{"formula": "LaYS3", "sg": "Pnma", "xc": "r2SCAN+rVV10", "band gap pressure coefficient [meV/GPa]": -18.7, "calculated V(dE_g/dV) [eV]": 1.30, "calculated hydrostatic deformation potential of the lowest direct gap (dE/d ln V) [eV]": 1.30, "B [GPa]": 69.4}
{"formula": "Ca2MgMoN4", "sg": "Pmn2_1", "xc": "r²SCAN", "band gap pressure coefficient [meV/GPa]": 16.3, "calculated V(dE_g/dV) [eV]": -1.54, "calculated hydrostatic deformation potential of the lowest direct gap (dE/d ln V) [eV]": -1.51, "B [GPa]": 94.4}
{"formula": "F6RhSn", "sg": "P-1", "xc": "r²SCAN", "band gap pressure coefficient [meV/GPa]": 15.2, "calculated V(dE_g/dV) [eV]": -0.41, "calculated hydrostatic deformation potential of the lowest direct gap (dE/d ln V) [eV]": -0.17, "slope of ln(magnetic moment) vs. ln(volume)": 0.07, "B [GPa]": 26.9}
{"formula": "C25H35NO4", "sg": "P1", "xc": "r2SCAN+rVV10", "band gap pressure coefficient [meV/GPa]": -37.1, "calculated V(dE_g/dV) [eV]": 0.36, "calculated hydrostatic deformation potential of the lowest direct gap (dE/d ln V) [eV]": 0.33, "B [GPa]": 9.6}
{"formula": "Al2Ba3O8Sc", "sg": "C2/m", "xc": "r²SCAN", "band gap pressure coefficient [meV/GPa]": 34.0, "calculated V(dE_g/dV) [eV]": -3.48, "calculated hydrostatic deformation potential of the lowest direct gap (dE/d ln V) [eV]": -3.86, "slope of ln(magnetic moment) vs. ln(volume)": 0.16, "B [GPa]": 103}
{"formula": "arsenopyrite-type FeSSb", "xc": "r²SCAN", "band gap pressure coefficient [meV/GPa]": 9.1, "calculated V(dE_g/dV) [eV]": -1.17, "calculated hydrostatic deformation potential of the lowest direct gap (dE/d ln V) [eV]": -1.19, "B [GPa]": 128}
{"formula": "AlScSe3", "sg": "Pnma", "xc": "r2SCAN+rVV10", "band gap pressure coefficient [meV/GPa]": 5.0, "calculated V(dE_g/dV) [eV]": -0.17, "calculated hydrostatic deformation potential of the lowest direct gap (dE/d ln V) [eV]": 1.07, "B [GPa]": 34.4}
{"formula": "BaLaNbO6Zn", "sg": "P1", "xc": "r²SCAN", "band gap pressure coefficient [meV/GPa]": -5.2, "calculated V(dE_g/dV) [eV]": 0.75, "calculated hydrostatic deformation potential of the lowest direct gap (dE/d ln V) [eV]": 0.37, "B [GPa]": 144}
{"formula": "As4SiTe7", "sg": "P-3m1", "xc": "r2SCAN+rVV10", "band gap pressure coefficient [meV/GPa]": -118, "calculated V(dE_g/dV) [eV]": 3.79, "calculated hydrostatic deformation potential of the lowest direct gap (dE/d ln V) [eV]": 2.75, "B [GPa]": 32.0}
{"formula": "SSb2Sn2Te4", "sg": "P-3m1", "xc": "r2SCAN+rVV10", "band gap pressure coefficient [meV/GPa]": -134, "calculated V(dE_g/dV) [eV]": 4.63, "calculated hydrostatic deformation potential of the lowest direct gap (dE/d ln V) [eV]": 4.63, "B [GPa]": 34.5}
{"formula": "Cl6Mn2Sn", "sg": "P-31m", "xc": "r2SCAN+U+rVV10", "band gap pressure coefficient [meV/GPa]": -17.4, "calculated V(dE_g/dV) [eV]": 0.71, "calculated hydrostatic deformation potential of the lowest direct gap (dE/d ln V) [eV]": 0.72, "slope of ln(magnetic moment) vs. ln(volume)": 0.02, "B [GPa]": 40.9}
{"formula": "CrO4RhZn", "sg": "Imma", "xc": "r2SCAN+U", "band gap pressure coefficient [meV/GPa]": 10.3, "calculated V(dE_g/dV) [eV]": -2.05, "calculated hydrostatic deformation potential of the lowest direct gap (dE/d ln V) [eV]": -2.05, "slope of ln(magnetic moment) vs. ln(volume)": 0.20, "B [GPa]": 200}
{"formula": "MgZr2O5", "sg": "Cmcm", "xc": "r²SCAN", "band gap pressure coefficient [meV/GPa]": 12.6, "calculated V(dE_g/dV) [eV]": -1.93, "calculated hydrostatic deformation potential of the lowest direct gap (dE/d ln V) [eV]": -1.68, "B [GPa]": 153}
{"formula": "BaGe7P12", "sg": "R-3", "xc": "r²SCAN", "band gap pressure coefficient [meV/GPa]": 14.7, "calculated V(dE_g/dV) [eV]": -0.73, "calculated hydrostatic deformation potential of the lowest direct gap (dE/d ln V) [eV]": -0.60, "B [GPa]": 49.8}
{"formula": "K2AgVSe4", "sg": "Fddd", "xc": "r2SCAN+rVV10", "band gap pressure coefficient [meV/GPa]": -3.2, "calculated V(dE_g/dV) [eV]": 0.07, "calculated hydrostatic deformation potential of the lowest direct gap (dE/d ln V) [eV]": 0.27, "B [GPa]": 21.2}
{"formula": "Li2GeF6", "sg": "P42/mnm", "xc": "r²SCAN", "band gap pressure coefficient [meV/GPa]": 54.5, "calculated V(dE_g/dV) [eV]": -3.22, "calculated hydrostatic deformation potential of the lowest direct gap (dE/d ln V) [eV]": -3.22, "B [GPa]": 59.0}